r2SCAN gives Rb2CdSiTe4 (space group I-42m) a high-frequency dielectric constant of 5.91. r2SCAN predicts that triclinic Tc₅ZnGa₃Si₆ (space group P1) has a high-frequency dielectric constant of 24.21, a lowest zone-center optical phonon frequency of 96 cm⁻¹ and a highest zone-centre vibrational frequency including the LO shift of 465 cm⁻¹. r2SCAN predicts that hexagonal KSbTe₂ (space group P6₃/mmc) has a high-frequency dielectric constant of 11.79. HSE06 predicts that rhombohedral potassium cyanide (space group R3m) has a high-frequency dielectric constant of 2.18, a lowest zone-center optical phonon frequency of 83 cm⁻¹ and a highest zone-centre vibrational frequency including the LO shift of 2179 cm⁻¹. r2SCAN predicts that MgP2O6 (space group C2) has a high-frequency dielectric constant of 2.29, a lowest zone-center optical phonon frequency of 86 cm⁻¹ and a highest zone-centre vibrational frequency including the LO shift of 1371 cm⁻¹. HSE06 predicts that trigonal BiAlWO₆ (space group P312) has a high-frequency dielectric constant of 5.09, a lowest zone-center optical phonon frequency of -114 cm⁻¹ and a highest zone-centre vibrational frequency including the LO shift of 833 cm⁻¹. r2SCAN gives trigonal Li₃TlCl₆ (space group P3̄1c) a high-frequency dielectric constant of 3.35. r2SCAN predicts that rhombohedral rubidium hexafluoroarsenate(V) (space group R3̄) has a high-frequency dielectric constant of 1.97, a lowest zone-center optical phonon frequency of 68 cm⁻¹ and a highest zone-centre vibrational frequency including the LO shift of 729 cm⁻¹. HSE06 predicts that monoclinic Lu(SeO₃)F (space group P2₁/m) has a high-frequency dielectric constant of 2.73, a lowest zone-center optical phonon frequency of 49 cm⁻¹ and a highest zone-centre vibrational frequency including the LO shift of 934 cm⁻¹. r2SCAN predicts that orthorhombic perovskite lanthanum yttriate has a high-frequency dielectric constant of 4.25, a lowest zone-center optical phonon frequency of 64 cm⁻¹, a highest zone-centre vibrational frequency including the LO shift of 612 cm⁻¹ and a mean polar phonon frequency of 88 cm⁻¹. r2SCAN gives monoclinic silicon dioxide (space group Cc) a high-frequency dielectric constant of 2.19. Experimentally, SiO2 (amorphous) has an electronic permittivity of 2.15 (high-frequency dielectric constant). r2SCAN gives Sb2S3 (space group P21/m) a high-frequency dielectric constant of 10.69. In the lab, Sb2S3 (orthorhombic, Pnma) shows an electronic permittivity of 7.2 (in the basal plane). r2SCAN predicts that monoclinic niobium dioxychloride (space group P2₁/m) has a high-frequency dielectric constant of 4.01. r2SCAN gives rhombohedral Ca₇Mg₅Te₄O₂₄ (space group R3) a high-frequency dielectric constant of 3.42, a lowest zone-center optical phonon frequency of 65 cm⁻¹, a highest zone-centre vibrational frequency including the LO shift of 783 cm⁻¹ and a mean polar phonon frequency of 165 cm⁻¹. r2SCAN predicts that monoclinic Sn₂SeBr₂ (space group P2₁/m) has a high-frequency dielectric constant of 8.00. r2SCAN gives tetragonal barium calcium tungsten oxide (space group I4/m) a high-frequency dielectric constant of 4.18, a lowest zone-center optical phonon frequency of 30 cm⁻¹, a highest zone-centre vibrational frequency including the LO shift of 829 cm⁻¹ and a mean polar phonon frequency of 134 cm⁻¹.